Calculated properties

According to r2SCAN meta-GGA, iron titanium sulfide (FeTi3S6) [P-31c] has a conventional cell volume (20 atoms) of 351.8 Å³.
According to vdW-DF-cx, Al [Im-3m] has a conventional cell volume of 33.94 Å³ and a number of atoms in the cell of 2.